First-principles data

Ba3Mg2Cu2Sb4 (P-3m1), temp. 300 K
functional: r²SCAN+rVV10
100 × F_cubic/F_harmonic at classical thermal displacements: 21
percentage of the inverse lifetime of heat-carrying phonons due to four-phonon collisions: 8
percent of lattice heat conduction due to interband phonon tunneling: 4

YAsO3 (R3m), at 300 K
functional: DFT (r2SCAN)
100 × F_cubic/F_harmonic at classical thermal displacements: 15
percentage of the inverse lifetime of heat-carrying phonons due to four-phonon collisions: 9
percent of lattice heat conduction due to interband phonon tunneling: 2

BiInTeO6 (P-31c), temp. 300 K
functional: DFT (r2SCAN)
100 × F_cubic/F_harmonic at classical thermal displacements: 14
percentage of the inverse lifetime of heat-carrying phonons due to four-phonon collisions: 8
percent of lattice heat conduction due to interband phonon tunneling: 8

Bi7O5F11 (C2), at 300 K
functional: DFT (r2SCAN)
100 × F_cubic/F_harmonic at classical thermal displacements: 17
percentage of the inverse lifetime of heat-carrying phonons due to four-phonon collisions: 10
percent of lattice heat conduction due to interband phonon tunneling: 44

Sr2ZnUO6 (P21/c), temp. 300 K
functional: DFT (r2SCAN)
100 × F_cubic/F_harmonic at classical thermal displacements: 14
percentage of the inverse lifetime of heat-carrying phonons due to four-phonon collisions: 9
percent of lattice heat conduction due to interband phonon tunneling: 21

CdAs2O6 (P-31m), temp. 300 K
functional: DFT (r2SCAN)
100 × F_cubic/F_harmonic at classical thermal displacements: 11
percentage of the inverse lifetime of heat-carrying phonons due to four-phonon collisions: 7
percent of lattice heat conduction due to interband phonon tunneling: 3

Ba3ZnRu2O9 (P-3m1), temp. 300 K
functional: DFT (r2SCAN)
100 × F_cubic/F_harmonic at classical thermal displacements: 16
percentage of the inverse lifetime of heat-carrying phonons due to four-phonon collisions: 7
percent of lattice heat conduction due to interband phonon tunneling: 9

ordered Mg0.5Hg0.5Se (P1), temp. 300 K
functional: r²SCAN+rVV10
100 × F_cubic/F_harmonic at classical thermal displacements: 24
percentage of the inverse lifetime of heat-carrying phonons due to four-phonon collisions: 28
percent of lattice heat conduction due to interband phonon tunneling: 16